DFT (r2SCAN) predicts that chromium nitride (CrN) (Immm, orthorhombic) has an average net Bader charge per Cr atom of 1.61 e and an average net Bader charge per N atom of -1.61 e. r²SCAN+rVV10 gives Cd₂TcI₈ (C2/m, monoclinic) an average net Bader charge per Cd atom of 0.82 e, an average net Bader charge per Tc atom of 1.01 e and an average net Bader charge per I atom of -0.33 e.